compound  symmetry  functional  result
Ca2Hg3CdO6  P63/mcm  r²SCAN  volume of the conventional unit cell (24 atoms) 407.0 Å³; volume per atom 16.96 Å³
Na2AgI2Cl  Immm  GGA-PBEsol  volume of the conventional unit cell 334.7 Å³; number of formula units Z 2
ordered CdTe₀.₈S₀.₂  R3m, #160  r2SCAN+rVV10  unit-cell volume (hexagonal axes, 30 atoms) 976.8 Å³
Zn₁₇Ca₂  R3̄m, #166  r²SCAN  volume of the conventional unit cell (hexagonal axes, Z = 3) 900.6 Å³
AlSc₃O  P6₃/mmc, #194  HSE12  unit cell volume 170.3 Å³; number of formula units Z 2
SnIn₂MgO₆  R3, #146  HSE  volume of the unit cell (hexagonal axes, 30 atoms) 358.1 Å³
CuSe3Br  Pmna  optB88-vdW  cell volume (20 atoms) 514.0 Å³
Mg₅S₂Te₃  I4̄m2, #119  rMS-RPBEl  conventional cell volume 595.7 Å³; number of formula units Z 2
ZnKCsPH  Cmc2₁, #36  r2SCAN+rVV10  unit cell volume (20 atoms) 516.2 Å³
Hg₂CdSe₃  Cc, #9  SevenNet-l3i5+D3(BJ) (machine-learned potential)  volume of the unit cell 704.6 Å³; number of formula units Z 4; volume per atom 29.36 Å³
SnMgK₂S₄  I4̄, #82  r²SCAN  conventional cell volume 449.4 Å³; number of atoms in the cell 16
MgCa₂AsSb  Cmc2₁, #36  LDA  unit cell volume 529.3 Å³; number of formula units Z 4
IrAl3  P42/mnm  GGA-PBEsol  unit-cell volume 273.8 Å³; number of formula units Z 4; volume per atom 17.11 Å³
Sn₃Se₂Te  P3̄m1, #164  r²SCAN  unit-cell volume 172.2 Å³; number of atoms in the cell 6
ZrFe₄N₅  I4̄m2, #119  r²SCAN  cell volume (20 atoms) 235.8 Å³
Fe₂TlSe₂  C2/m, #12  r²SCAN  conventional cell volume (20 atoms) 429.6 Å³